{"formula": "C9H10O4", "sg": "P1", "xc": "r2SCAN+rVV10", "ratio of bulk to shear moduli (K/G)": 2.57, "speed of longitudinal sound waves [km s⁻¹]": 4.30, "vt [km s⁻¹]": 2.18, "mean sound velocity vm [km s⁻¹]": 2.44, "Debye characteristic temperature [K]": 355, "minimum lattice thermal conductivity [W m-1 K-1]": 1.2}
{"formula": "VSr2O4", "sg": "Pna21", "xc": "r2SCAN+U", "ratio of bulk to shear moduli (K/G)": 1.91, "speed of longitudinal sound waves [km s⁻¹]": 5.30, "vt [km s⁻¹]": 2.94, "mean sound velocity vm [km s⁻¹]": 3.28, "Debye characteristic temperature [K]": 398, "minimum lattice thermal conductivity [W m-1 K-1]": 1.0}
{"formula": "Ga2Mg2CaN4", "sg": "Cm", "xc": "r²SCAN", "ratio of bulk to shear moduli (K/G)": 1.86, "speed of longitudinal sound waves [km s⁻¹]": 7.28, "vt [km s⁻¹]": 4.07, "mean sound velocity vm [km s⁻¹]": 4.53, "Debye characteristic temperature [K]": 581, "minimum lattice thermal conductivity [W m-1 K-1]": 1.6}
{"formula": "Cu2Pd5La4", "sg": "P2/m", "xc": "r²SCAN", "remark": "metallic, and in good metals electrons carry most of the heat", "ratio of bulk to shear moduli (K/G)": 3.41, "speed of longitudinal sound waves [km s⁻¹]": 3.73, "vt [km s⁻¹]": 1.71, "mean sound velocity vm [km s⁻¹]": 1.93, "Debye characteristic temperature [K]": 204, "minimum lattice thermal conductivity [W m-1 K-1]": 0.50}
{"formula": "Pd2SmAs2", "sg": "I4/mmm", "xc": "r²SCAN", "remark": "metallic, and in good metals electrons carry most of the heat", "ratio of bulk to shear moduli (K/G)": 3.42, "speed of longitudinal sound waves [km s⁻¹]": 4.23, "vt [km s⁻¹]": 1.94, "mean sound velocity vm [km s⁻¹]": 2.19, "Debye characteristic temperature [K]": 245, "minimum lattice thermal conductivity [W m-1 K-1]": 0.64}
{"formula": "FeGa2SeS3", "sg": "P1", "xc": "r²SCAN", "ratio of bulk to shear moduli (K/G)": 1.75, "speed of longitudinal sound waves [km s⁻¹]": 4.52, "vt [km s⁻¹]": 2.58, "mean sound velocity vm [km s⁻¹]": 2.86, "Debye characteristic temperature [K]": 304, "minimum lattice thermal conductivity [W m-1 K-1]": 0.69}
{"formula": "Fe3Mg2Sb", "sg": "R-3m", "xc": "r²SCAN", "remark": "metallic, and in good metals electrons carry most of the heat", "ratio of bulk to shear moduli (K/G)": 1.71, "speed of longitudinal sound waves [km s⁻¹]": 5.35, "vt [km s⁻¹]": 3.06, "mean sound velocity vm [km s⁻¹]": 3.40, "Debye characteristic temperature [K]": 400, "minimum lattice thermal conductivity [W m-1 K-1]": 0.99}
{"formula": "PtTiS4", "sg": "C2/m", "xc": "r2SCAN+rVV10", "ratio of bulk to shear moduli (K/G)": 1.64, "speed of longitudinal sound waves [km s⁻¹]": 3.67, "vt [km s⁻¹]": 2.13, "mean sound velocity vm [km s⁻¹]": 2.36, "Debye characteristic temperature [K]": 261, "minimum lattice thermal conductivity [W m-1 K-1]": 0.61}
{"formula": "Sc2K2As2O", "sg": "I4/mmm", "xc": "r²SCAN", "ratio of bulk to shear moduli (K/G)": 1.45, "speed of longitudinal sound waves [km s⁻¹]": 4.93, "vt [km s⁻¹]": 2.95, "mean sound velocity vm [km s⁻¹]": 3.27, "Debye characteristic temperature [K]": 342, "minimum lattice thermal conductivity [W m-1 K-1]": 0.75}
{"formula": "CsTeF5 (cesium pentafluorotellurate(IV))", "sg": "Pnma", "xc": "r²SCAN", "ratio of bulk to shear moduli (K/G)": 2.23, "speed of longitudinal sound waves [km s⁻¹]": 2.26, "vt [km s⁻¹]": 1.20, "mean sound velocity vm [km s⁻¹]": 1.34, "Debye characteristic temperature [K]": 147, "minimum lattice thermal conductivity [W m-1 K-1]": 0.35}
{"formula": "Cu3Ni2Hf3", "sg": "P-62m", "xc": "r²SCAN", "remark": "metallic, and in good metals electrons carry most of the heat", "ratio of bulk to shear moduli (K/G)": 2.74, "speed of longitudinal sound waves [km s⁻¹]": 4.37, "vt [km s⁻¹]": 2.17, "mean sound velocity vm [km s⁻¹]": 2.43, "Debye characteristic temperature [K]": 291, "minimum lattice thermal conductivity [W m-1 K-1]": 0.78}
{"formula": "Pt2AuAl", "sg": "P4/mmm", "xc": "r²SCAN", "remark": "metallic, and in good metals electrons carry most of the heat", "ratio of bulk to shear moduli (K/G)": 3.59, "speed of longitudinal sound waves [km s⁻¹]": 4.05, "vt [km s⁻¹]": 1.82, "mean sound velocity vm [km s⁻¹]": 2.06, "Debye characteristic temperature [K]": 247, "minimum lattice thermal conductivity [W m-1 K-1]": 0.69}
{"formula": "Sr4As3", "sg": "Pbam", "xc": "r2SCAN+rVV10", "ratio of bulk to shear moduli (K/G)": 1.57, "speed of longitudinal sound waves [km s⁻¹]": 3.99, "vt [km s⁻¹]": 2.34, "mean sound velocity vm [km s⁻¹]": 2.60, "Debye characteristic temperature [K]": 248, "minimum lattice thermal conductivity [W m-1 K-1]": 0.50}
{"formula": "La5RuTe4", "sg": "I4/m", "xc": "r2SCAN+rVV10", "remark": "metallic, and in good metals electrons carry most of the heat", "ratio of bulk to shear moduli (K/G)": 1.87, "speed of longitudinal sound waves [km s⁻¹]": 3.71, "vt [km s⁻¹]": 2.07, "mean sound velocity vm [km s⁻¹]": 2.31, "Debye characteristic temperature [K]": 214, "minimum lattice thermal conductivity [W m-1 K-1]": 0.43}
{"formula": "IrCo5", "sg": "Cmmm", "xc": "r²SCAN", "remark": "metallic, and in good metals electrons carry most of the heat", "ratio of bulk to shear moduli (K/G)": 2.09, "speed of longitudinal sound waves [km s⁻¹]": 5.44, "vt [km s⁻¹]": 2.94, "mean sound velocity vm [km s⁻¹]": 3.28, "Debye characteristic temperature [K]": 431, "minimum lattice thermal conductivity [W m-1 K-1]": 1.2}
{"formula": "AlFe6Si5", "sg": "Immm", "xc": "r²SCAN", "remark": "metallic, and in good metals electrons carry most of the heat", "ratio of bulk to shear moduli (K/G)": 1.61, "speed of longitudinal sound waves [km s⁻¹]": 8.51, "vt [km s⁻¹]": 4.96, "mean sound velocity vm [km s⁻¹]": 5.51, "Debye characteristic temperature [K]": 754, "minimum lattice thermal conductivity [W m-1 K-1]": 2.2}
{"formula": "SnAuLa3Se7", "sg": "P63", "xc": "r2SCAN+rVV10", "ratio of bulk to shear moduli (K/G)": 1.98, "speed of longitudinal sound waves [km s⁻¹]": 3.77, "vt [km s⁻¹]": 2.07, "mean sound velocity vm [km s⁻¹]": 2.31, "Debye characteristic temperature [K]": 230, "minimum lattice thermal conductivity [W m-1 K-1]": 0.50}
{"formula": "K2AlF5 (potassium pentafluoroaluminate)", "sg": "P4/mmm", "xc": "r²SCAN", "ratio of bulk to shear moduli (K/G)": 1.73, "speed of longitudinal sound waves [km s⁻¹]": 4.63, "vt [km s⁻¹]": 2.64, "mean sound velocity vm [km s⁻¹]": 2.94, "Debye characteristic temperature [K]": 347, "minimum lattice thermal conductivity [W m-1 K-1]": 0.87}
{"formula": "Cr5AlS8", "sg": "F-43m", "xc": "r²SCAN", "ratio of bulk to shear moduli (K/G)": 2.26, "speed of longitudinal sound waves [km s⁻¹]": 6.53, "vt [km s⁻¹]": 3.45, "mean sound velocity vm [km s⁻¹]": 3.85, "Debye characteristic temperature [K]": 436, "minimum lattice thermal conductivity [W m-1 K-1]": 1.1}
{"formula": "Cr4N", "sg": "I41md", "xc": "r²SCAN", "remark": "metallic, and in good metals electrons carry most of the heat", "ratio of bulk to shear moduli (K/G)": 1.26, "speed of longitudinal sound waves [km s⁻¹]": 6.23, "vt [km s⁻¹]": 3.86, "mean sound velocity vm [km s⁻¹]": 4.26, "Debye characteristic temperature [K]": 552, "minimum lattice thermal conductivity [W m-1 K-1]": 1.5}
{"formula": "Nb2O3F3", "sg": "R-3m", "xc": "r²SCAN", "remark": "metallic, and in good metals electrons carry most of the heat", "ratio of bulk to shear moduli (K/G)": 2.37, "speed of longitudinal sound waves [km s⁻¹]": 7.93, "vt [km s⁻¹]": 4.12, "mean sound velocity vm [km s⁻¹]": 4.61, "Debye characteristic temperature [K]": 549, "minimum lattice thermal conductivity [W m-1 K-1]": 1.4}
{"formula": "KOH·4H2O", "sg": "P21/c", "xc": "r2SCAN+rVV10", "ratio of bulk to shear moduli (K/G)": 2.83, "speed of longitudinal sound waves [km s⁻¹]": 4.39, "vt [km s⁻¹]": 2.15, "mean sound velocity vm [km s⁻¹]": 2.42, "Debye characteristic temperature [K]": 349, "minimum lattice thermal conductivity [W m-1 K-1]": 1.1}
{"formula": "Zn3Ni12W", "sg": "P4/mmm", "xc": "r²SCAN", "remark": "metallic, and in good metals electrons carry most of the heat", "ratio of bulk to shear moduli (K/G)": 2.24, "speed of longitudinal sound waves [km s⁻¹]": 5.75, "vt [km s⁻¹]": 3.04, "mean sound velocity vm [km s⁻¹]": 3.40, "Debye characteristic temperature [K]": 453, "minimum lattice thermal conductivity [W m-1 K-1]": 1.3}
{"formula": "ScZrSn", "sg": "P4/nmm", "xc": "r²SCAN", "remark": "metallic, and in good metals electrons carry most of the heat", "ratio of bulk to shear moduli (K/G)": 2.37, "speed of longitudinal sound waves [km s⁻¹]": 4.69, "vt [km s⁻¹]": 2.44, "mean sound velocity vm [km s⁻¹]": 2.73, "Debye characteristic temperature [K]": 283, "minimum lattice thermal conductivity [W m-1 K-1]": 0.64}
{"formula": "CaPd2Al5", "sg": "Immm", "xc": "r²SCAN", "remark": "metallic, and in good metals electrons carry most of the heat", "ratio of bulk to shear moduli (K/G)": 2.04, "speed of longitudinal sound waves [km s⁻¹]": 5.78, "vt [km s⁻¹]": 3.15, "mean sound velocity vm [km s⁻¹]": 3.51, "Debye characteristic temperature [K]": 397, "minimum lattice thermal conductivity [W m-1 K-1]": 0.97}
{"formula": "In4ZnAg", "sg": "P4/mmm", "xc": "r²SCAN", "remark": "metallic, and in good metals electrons carry most of the heat", "ratio of bulk to shear moduli (K/G)": 2.91, "speed of longitudinal sound waves [km s⁻¹]": 3.23, "vt [km s⁻¹]": 1.57, "mean sound velocity vm [km s⁻¹]": 1.76, "Debye characteristic temperature [K]": 183, "minimum lattice thermal conductivity [W m-1 K-1]": 0.43}
{"formula": "GdS2 (gadolinium disulfide)", "sg": "P21/c", "xc": "r²SCAN", "ratio of bulk to shear moduli (K/G)": 1.79, "speed of longitudinal sound waves [km s⁻¹]": 4.94, "vt [km s⁻¹]": 2.80, "mean sound velocity vm [km s⁻¹]": 3.11, "Debye characteristic temperature [K]": 337, "minimum lattice thermal conductivity [W m-1 K-1]": 0.78}
{"formula": "Gd3Ag2Al7", "sg": "R-3m", "xc": "r²SCAN", "remark": "metallic, and in good metals electrons carry most of the heat", "ratio of bulk to shear moduli (K/G)": 1.45, "speed of longitudinal sound waves [km s⁻¹]": 5.26, "vt [km s⁻¹]": 3.16, "mean sound velocity vm [km s⁻¹]": 3.49, "Debye characteristic temperature [K]": 386, "minimum lattice thermal conductivity [W m-1 K-1]": 0.89}
{"formula": "La2YSe3", "sg": "P-3m1", "xc": "r2SCAN+rVV10", "remark": "metallic, and in good metals electrons carry most of the heat", "ratio of bulk to shear moduli (K/G)": 2.26, "speed of longitudinal sound waves [km s⁻¹]": 4.47, "vt [km s⁻¹]": 2.36, "mean sound velocity vm [km s⁻¹]": 2.63, "Debye characteristic temperature [K]": 263, "minimum lattice thermal conductivity [W m-1 K-1]": 0.57}
{"formula": "CaZrS3O12", "sg": "R3c", "xc": "r²SCAN", "ratio of bulk to shear moduli (K/G)": 3.83, "speed of longitudinal sound waves [km s⁻¹]": 6.19, "vt [km s⁻¹]": 2.72, "mean sound velocity vm [km s⁻¹]": 3.07, "Debye characteristic temperature [K]": 361, "minimum lattice thermal conductivity [W m-1 K-1]": 1.0}
{"formula": "Rh3Ni5", "sg": "I-4m2", "xc": "r²SCAN", "remark": "metallic, and in good metals electrons carry most of the heat", "ratio of bulk to shear moduli (K/G)": 2.15, "speed of longitudinal sound waves [km s⁻¹]": 5.95, "vt [km s⁻¹]": 3.19, "mean sound velocity vm [km s⁻¹]": 3.56, "Debye characteristic temperature [K]": 462, "minimum lattice thermal conductivity [W m-1 K-1]": 1.3}
{"formula": "Zr2CaSrO6", "sg": "Cmmm", "xc": "r²SCAN", "ratio of bulk to shear moduli (K/G)": 1.64, "speed of longitudinal sound waves [km s⁻¹]": 7.62, "vt [km s⁻¹]": 4.42, "mean sound velocity vm [km s⁻¹]": 4.90, "Debye characteristic temperature [K]": 612, "minimum lattice thermal conductivity [W m-1 K-1]": 1.6}